C2GaSbSc4 in P-6m2
functional: DFT (PBEsol)
calculated band gap: 0.0 eV

AgFRaS in P4/nmm, -1.5% uniaxial deformation along [001]
functional: hybrid DFT (HSE06)
mean electron mass: 0.30 electron masses